Computed values

| Formula | Space group | System | Functional | Activation energy for migration in all three dimensions [eV] |
|---|---|---|---|---|
| alpha-Cu3V2O8 | P-1 | Cu diffusion via vacancies, ion charge: 2, path: the easiest that leads in all three directions | r2SCAN on a learned potential's paths | 1.49 |